DFT results

Compound, Space group, Theory, Absorptive part of the interband relative permittivity at 0.5 eV, Absorptive part of the interband relative permittivity at 0.75 eV, Absorptive part of the interband relative permittivity at 1 eV, Absorptive part of the interband relative permittivity at 1.25 eV, Absorptive part of the interband relative permittivity at 1.5 eV, Absorptive part of the interband relative permittivity at 2 eV
La2Rh3AgSb4, P-4m2, r2SCAN, 44, 29, 27, 19, 14, 12